Simulation summary

ordered HgSn0.5Si0.5As2 (I-4) was studied in r2SCAN, where its lowest zone-centre optic mode frequency (negative when imaginary) equals 24.24 cm-1.

Within r²SCAN+rVV10, C5H8F4N2O (C2/c) is found to have a Bader partial charge averaged over C sites of 0.31 e, a Bader partial charge averaged over H sites of 0.08 e, a Bader partial charge averaged over O sites of -1.06 e, a Bader partial charge averaged over N sites of 0.18 e and a Bader partial charge averaged over F sites of -0.37 e.

Within LDA, PbSnGe3Si3 (Pm) is found to have a θD from elastic constants of 330.5 K.

C12H14Br2I4N2Pb (P21/c) was studied in r²SCAN shifted to the HSE06 gap+SOC, where its theoretical absorption onset relative to the band gap equals 0.00 eV, its direct optical absorption onset E_onset at 10 μm⁻¹ equals 2.91 eV, its direct contribution to the absorption coefficient at 589 nm equals 0.00 per μm and its photovoltaic efficiency limit of a 0.5 μm film from direct optical transitions equals 18.7 %.

Mg2CaN2 (P-3m1) (temperature: 300) was studied in Boltzmann equation in r²SCAN, where its average lattice thermal conductivity at room temperature (r2SCAN) equals 15.6 W/m·K, its smallest principal value of the lattice thermal conductivity tensor at room temperature from the Boltzmann transport equation with r²SCAN equals 13.25 W/m·K, its anisotropy factor κ_lat(max)/κ_lat(min) at room temperature from the BTE with the r2SCAN meta-GGA equals 1.26, its mean relative phonon linewidth at room temperature (BTE, r2SCAN) equals 1.57 % and its wave-like tunneling fraction of the lattice thermal conductivity at room temperature from the Boltzmann transport equation with r2SCAN equals 2.00 %.

Interstitial Cl in Ta7YO19 (P-6c2) was studied in r²SCAN, against HSE06's band edges, where its depth of the donor charge transition level from the CBM equals 2.83 eV, its deepest defect level measured from the nearest band edge equals 1.96 eV and its acceptor ionisation energy (EA − EV) equals 1.96 eV.

CaNiAs2 (I-4m2) was studied in r2SCAN, where its ε1 at 633 nm equals 4.8 and its dielectric loss factor ε″ at 633 nm wavelength equals 12.

Interstitial H in Cu6NbVTe8 (P-42m) was studied in r²SCAN+rVV10 with HSE06 band edges, where its zero-phonon line (ZPL) for hole capture at q = -1 equals 0.78 eV, its reorganization energy for hole capture by the q = -1 defect equals 0.16 eV, its average vibrational quantum for hole capture by a center of charge -1 equals 18 meV, its lower limit of the Huang-Rhys parameter for hole capture at q = -1 equals 8.7, its classical energy barrier for hole capture by multiphonon emission at charge -1 equals 0.62 eV and its peak emission energy Eem for hole capture at charge -1 (if radiative) equals 0.62 eV.

Within r²SCAN+rVV10, ordered Cd0.5Zn0.5Te (Cm) (remark: without LO-TO splitting) is found to have a highest optical phonon frequency at Γ of 180 cm-1.

A (001) slab of Ag3SeF8 (C222) (top layer a half-occupied layer of Ag, then AgF2) was studied in r2SCAN, where its electron work function equals 6.26 eV.

SnCN2 (P63/mmc) was studied in HSE06 (remark: doubtful), where its theoretical direct gap Eg,dir equals 2.206 eV.

Within r²SCAN+rVV10 with HSE06 band edges, the tetragonal ZnF2(100)/monoclinic Nb2O5(001) heterojunction, fit 2 is found to have an Ev(ZnF2) - Ev(Nb2O5) of -1.28 eV and an Ec(ZnF2) - Ec(Nb2O5) of 0.767 eV.

NbSrCsSe4 (P21/m) was studied in r²SCAN+rVV10 shifted to the HSE06 gap, where its theoretical absorption onset relative to the band gap equals 0.30 eV, its direct optical absorption onset E_onset at 10 μm⁻¹ equals 2.91 eV, its direct contribution to the absorption coefficient at 589 nm equals 0.00 per μm and its photovoltaic efficiency limit of a 0.5 μm film from direct optical transitions equals 7.2 %.

Within PET-OMat-S (machine-learned potential), GaNiFeTi (F-43m) (remark: not the ground state) is found to have a heat of formation of -0.43 eV per atom.

Sc3CS2 (C2/m) was studied in r2SCAN, where its R at λ = 450 nm equals 32 %, its R at λ = 550 nm equals 30 %, its R at λ = 633 nm equals 20 % and its R at λ = 650 nm equals 19 %.

Within r²SCAN+rVV10, C13H14Cl2CoN2 (Imm2) is found to have a net spin moment of 0.00 Bohr magnetons per atom.

Within r2SCAN, Sc4Ir2Cu (R-3m) is found to have an unscreened intraband plasma energy of 4.11 eV, an unscreened plasma energy (minimum over polarisation directions) of 3.92 eV, a lowest plasmon frequency of 12.44 eV, a solar absorptance αs (opaque) of 49 %, a light transmittance τv of a 10 nm layer of 31 % and a width of the hyperbolic region of 0.00 eV.

Within r2SCAN, ordered Hf0.5Ti0.5P (P-3m1) is found to have a (ρλ)_max (worst transport axis) of 43.2 ×10⁻¹⁶ Ω m².

Within the study of doping limits (r²SCAN, against HSE06's band edges), Ca2Ge3O8 (C2/m) is found to have an n-type doping limit below the CBM of 0.25 eV and a p-type pinning energy relative to the VBM of 1.05 eV.

Within r2SCAN, Zn2CuSr2 (C2/m) is found to have a mean Bader atomic volume of strontium of 22.3 Å^3, a mean Bader atomic volume of copper of 26.1 Å^3 and a mean Bader atomic volume of zinc of 31.1 Å^3.

Ni3MgC (Pm-3m) was studied in r2SCAN, where its heat of formation equals -0.11 eV per atom.

Within HSE06, VRbP2S7 (C2) is found to have a theoretical VBM–CBM gap of 2.43 eV.

Within rMS-RPBEl, Al2AgCuSTe3 (P1) is found to have an electron effective mass of 0.17 mₑ.

Within PBE0, N on O's site next to N on O's site in α-quartz SiO2 (P3221) (remark: the host may rearrange around N_O–N_O(+2)) is found to have a (2+/+) charge transition level above the VBM of 1.24 eV.